Formula & Space group & Theory & Result \\
\hline
MnGa4 & Im-3m & optB88-vdW & cell volume (Z = 2) 176.3 Å³ \\
fcc Ag & - & PBEsol & unit cell volume 66.59 Å³; number of atoms in the cell 4 \\
BiOF & P3m1, No. 156 & SevenNet-l3i5+D3(BJ) (machine-learned potential) & volume of the conventional unit cell (3 atoms) 52.20 Å³ \\
TaV2C & Cmcm & r2SCAN+rVV10 & unit cell volume 187.4 Å³; number of formula units Z 4 \\